Computed values

- trigonal Ti2Fe4Al3 [P-3m1, no. 164]: r²SCAN mean Bader effective charge Q_B of Ti 1.29 e, mean Bader effective charge Q_B of Fe -1.62 e, mean Bader effective charge Q_B of Al 1.30 e
- monoclinic Cs2TlInCl4 [P2/m, no. 10]: r2SCAN+rVV10 mean Bader effective charge Q_B of Cs 0.85 e, mean Bader effective charge Q_B of Tl 0.73 e, mean Bader effective charge Q_B of In 0.78 e, mean Bader effective charge Q_B of Cl -0.80 e